Calculated properties

With HSE06 hybrid DFT, we obtain for the (11$\bar{2}$0) Y$_3$AlO$_6$ surface (R$\bar{3}$, no. 148) (outermost layer half a plane of O, subsurface Y, from the bulk band edges) a VBM depth below vacuum of 6.1 eV. With r2SCAN+U, we obtain for V$_4$Mo$_2$O$_{13}$ (P1, no. 1) a m$_e$* of 5.40 m_0. With DFT (PBEsol), we obtain for ramsdellite TiO$_2$ (under uniaxial strain of -1.2% in the [001] direction) an energy relative to the unstrained structure of 0.353 meV/atom and an applied uniaxial stress (σ > 0 for tension) of -0.829 GPa. With r2SCAN meta-GGA, we obtain for Rb$_3$Rh$_2$H$_9$ (P6$_3$/mmc, no. 194) a m$_e$* of 1.20 m_0.